Computed values

Eu7Cl2F12 (P-6), F 1s core-level photoemission, reference: LiF, in space group 225
functional: r²SCAN
initial-state shift: 7.00 eV